Simulation summary

Sr₂LuWO₆ [C2/m]; r2SCAN+U shifted to the HSE06 gap; long-wavelength index of refraction 2.13; high-frequency dielectric constant 4.55; index of refraction n for 589 nm light 2.22; Δn (long-wavelength limit) 0.034; optical anisotropy Δn (589 nm) 0.055; absorption threshold for vertical transitions at α = 1 μm⁻¹ 2.82 eV
RbPrHgSe₃ [Cmcm]; r2SCAN+rVV10; a-axis electron effective mass 0.22 mₑ; effective electron mass in the c direction 0.24 mₑ; m_e* along b 0.35 mₑ
SrTl deposited on HfO₂; r2SCAN with HSE06 band edges (remark: a learned potential made the glass; doubtful); p-SBH 4.545 eV
C₁₇H₁₂ClNO [P-1]; r2SCAN+rVV10; hydrostatic pressure coefficient of the energy gap -63.6 meV/GPa; calculated dE_g/d ln V 0.69 eV; calculated volume deformation potential of the minimum direct band gap 0.54 eV; modulus of hydrostatic compression 10.9 GPa
Sb₂SiTe₄ [R-3m]; r2SCAN+rVV10; ρ 6.12 g/cc; ΔE vs. competing phases 110 meV/atom; cohesive energy of the solid 2.94 eV/atom
MgTiPt₂Bi₂ [I-42d]; DFT (r2SCAN); average Bader volume of Mg 6.5 Å³; average Bader volume of Ti 11.7 Å³; average Bader volume of Pt 28.4 Å³; average Bader volume of Bi 27.9 Å³
KAcPdO3 [C2/m]; DFT (r2SCAN); E above hull 0.0 meV/atom; cohesive energy of the solid 4.98 eV/atom; ρ 6.91 g/cc; formation enthalpy with spin-orbit coupling -2.143 eV/atom
FeSnSe3 [P-1]; r2SCAN+rVV10; net magnetic moment μ 0.00 μ_B/atom
Ca₂GaNbO₆ [C2/m], holes; HSE06 with spin–orbit coupling; Seebeck coefficient S at T = 300 K and doping concentration 1e+18 cm⁻³ 629 μV K⁻¹; Seebeck coefficient S at T = 300 K and doping concentration 1e+19 cm⁻³ 431 μV K⁻¹; Seebeck coefficient S at T = 300 K and doping concentration 1e+20 cm⁻³ 237 μV K⁻¹; Seebeck coefficient S at T = 300 K and doping concentration 1e+21 cm⁻³ 81 μV K⁻¹
BaZr₄(PO₄)₆ [R-3]; DFT (r2SCAN); maximum phonon frequency 1238 cm⁻¹; frequency of the uppermost LO branch as q → 0 1236 cm⁻¹; phonon band centre 483 cm⁻¹; Debye temp. (from avg. phonon frequency) 926 K; maximum phonon gap 332 cm⁻¹; zero-point energy correction 89.8 meV/atom
LaPtGe₂Si [I4mm]; PET-OMat-S (machine-learned potential); isotropic shear modulus μ (Hill approximation) 44.57 GPa; polycrystalline Young's modulus (Hill) 116.9 GPa; elastic stiffness coefficient c11 158.3 GPa; elastic stiffness coefficient c12 73.01 GPa; elastic stiffness coefficient c13 78.86 GPa; elastic stiffness coefficient c33 151.3 GPa
C₅H₆O₄ [P-1]; r2SCAN+rVV10 (remark: without LO-TO splitting); top zone-centre optical mode 3179 cm⁻¹
non-crystalline silicon-oxygen (33.3 at.% Si and 66.7 at.% O), substitutional Ca impurity at the Si site; hybrid DFT (HSE06) (remark: this method missed its lab check; a learned potential made the glass; HSE06 spreads holes too much in silica; only 2 of 6 sites gave a value); 1σ site-to-site variation in the vertical trap level above E_V, charge state change 0 to -1 0.11 eV
V₆Fe₁₂Ga₅Ge [Cmmm], double counting: fixed, bands: pbesol, kelvin: 600; PBEsol+DMFT at 600 K with a fixed double counting; spectral weight on magnetic ions normalised to the total at the poorer edge of the DMFT energy gap, assigned 0 if there is no gap or a broad band sets it 0.00 %; DMFT average long-lived local moment per Fe atom 0.30 Bohr magnetons
Cs₃LiCr₂Cl₉ [C2/m]; r2SCAN+U+rVV10; magnetic moment on the chromium atom 3.13 Bohr magnetons
pyrite-type RhSe₂ [Pa-3]; vdW-DF2; net magnetic moment μ 0.00 μ_B/atom